Crystal & Symmetry & System & Functional & Remark & Result \\
\hline
LiYC & P42/mmc & no spin & DFT (r2SCAN) & - & density 3.61 g/cm³; cohesive energy 4.56 eV/atom \\
Ca2Mg(PO4)2·2H2O & P-1 & - & hybrid DFT (HSE06) & - & calculated least direct gap 7.61 eV; calculated band gap with spin-orbit coupling 7.48 eV \\
alpha-quartz SiO2 & - & complex formed by a F interstitial and a F interstitial & hybrid DFT (HSE06) & F_i can rearrange into a lower defect & binding energy (positive if they attract) (Fermi level at mid-gap) -0.39 eV; binding energy (positive if they attract) (Fermi level at the conduction band's bottom) -0.39 eV \\
Y3AgGeS7 & P63 & at 600 K & DFT (r2SCAN) & - & cubic forces at classical thermal displacements percent of harmonic 24; four phonon percent of heat carrying phonons scattering 17; tunnelling percent of conductivity 39 \\
MgGa2SnN4 & I-42m & - & DFT (r2SCAN) & - & rms displacement along one axis at 0 K (Mg) 0.048 Å; rms displacement along one axis at 0 K (Ga) 0.036 Å; rms displacement along one axis at 0 K (Sn) 0.031 Å; rms displacement along one axis at 0 K (N) 0.050 Å \\
BaCa4Au2 & P2_1/m & - & DFT (r2SCAN) & - & electrons per atom (filled shells, Ba 5p) 6.0; band centre from the Fermi level (filled shells, Ba 5p) -14.52 eV; electrons per atom (filled shells, Au 5d) 9.8; band centre from the Fermi level (filled shells, Au 5d) -4.80 eV \\
spinel ZnSc2O4 & - & - & r2SCANh & - & calculated least direct gap 4.62 eV; density 4.40 g/cm³; energy above competing phases 40 meV/atom \\
RbSrRuO3 & C2/m & - & DFT (r2SCAN) & - & largest spin moment within a sphere 1.49 μB \\
ordered In0.125Ga0.875Sb & R3m & - & PET-OMat-S+D3(BJ) (machine-learned potential) & - & shear modulus (Hill average) 26.93 GPa; Young's modulus (Hill average) 67.90 GPa; elastic constant C11 87.09 GPa; elastic constant C12 29.29 GPa; elastic constant C13 24.12 GPa; elastic constant C33 96.28 GPa \\
V(PO4)F & P-1 & - & r2SCAN+U & - & energy above hull 86 meV/atom; density 3.56 g/cm³ \\
Al3Sc(111) on Al2O3(0001) (corundum structure) & - & - & r2SCAN+rVV10 with HSE06 band edges & - & electron barrier 4.65 eV \\
AgAsO4 & C2/c & - & DFT (r2SCAN) & - & elastic constant (C11) 74.0 GPa; elastic constant (C12) 18.0 GPa; elastic constant (C13) 27.9 GPa; elastic constant (C22) 26.9 GPa; elastic constant (C23) 20.1 GPa; elastic constant (C33) 58.0 GPa \\
normal spinel Mg2SnO4 & - & - & DFT (r2SCAN) & - & strongest Raman line 726 cm-1; strongest Raman line percent of area 68; strongest Raman line efficiency 350 ×10⁻⁹ per cm per sr; total Raman efficiency 520 ×10⁻⁹ per cm per sr; mean electronic permittivity 3.51 \\
P4/nmm SnO(001) on F-43m InP(100) & - & - & r2SCAN+rVV10 & - & shortest distance across 2.39 Å \\
PrCoAl4 & Pmma & - & r2SCAN + spin-orbit coupling & The undoped crystal's own electrons and holes change the coefficient by 10 μV/K or more up to 10²¹ per cm³ at 300 K, up to 10²¹ at 600 K and up to 10²¹ at 900 K, and the second set's often at heavier doping and lower temperature too. Those values, of which some even have their sign reversed, hang on the overlap, and on giving electrons and holes the same relaxation time. In the DFT code and without spin-orbit coupling, HSE06 gives these bands no gap & undoped Seebeck coefficient with scattering by density of states (300 K) 32 μV/K; undoped Seebeck coefficient with scattering by density of states (600 K) 53 μV/K; undoped Seebeck coefficient with scattering by density of states (900 K) 64 μV/K \\
La3Au2O & C2/c & - & DFT (r2SCAN) & - & permittivity at 633 nm (ε1) -5.5; permittivity at 633 nm (ε2) 10 \\
Fm-3m Be2C(111) on Fd-3m Ge(111) & - & - & r2SCAN+rVV10 & - & work of separation 0.935 J/m²; shortest distance across 2.24 Å; interface dipole -1.57 eV \\
KRbGd2Se2S2 & P2/m & 1/1 SL & DFT-PBEsol & - & calculated band gap 1.49 eV \\
C10H16CdN2O4S4 & P-1 & - & r2SCAN+rVV10 & - & electron density of states mass 8.2 m_e; effective density of conduction states at 300 K 5.9e+20 per cm³; distance to the next conduction band 0.49 eV; hole mass 3.2 m_e; hole density of states mass 5.1 m_e; effective density of valence states at 300 K 2.9e+20 per cm³ \\
Hf2Mn3Ga & R-3m & - & DFT (r2SCAN) & - & bulk modulus 100 GPa \\
Mg2Pd3Ga2 & C2/m & - & DFT (r2SCAN) & - & field gradient Vzz (Mg) 1.53 ×10²¹ V/m²; field gradient's asymmetry (Mg) 0.01; quadrupole coupling size (Mg) 7.38 MHz; highest NQR line (Mg) 2.21 MHz; field gradient Vzz (Ga) -8.54 ×10²¹ V/m²; field gradient's asymmetry (Ga) 0.02 \\
Sc2CoZn & Fm-3m & - & r2SCAN + spin-orbit coupling & - & orbital moments (spins along a, Sc) -0.004 μB; orbital moments (spins along a, Co) 0.052 μB \\
Ba8Pt3Cu & R-3m & - & r2SCAN+rVV10 & - & volume 45.0 Å³ per atom \\
PrOs2 & P6_3/mmc & - & DFT (r2SCAN) & - & reflectance (450 nm) 58 %; reflectance (550 nm) 61 %; reflectance (633 nm) 65 %; reflectance (650 nm) 64 % \\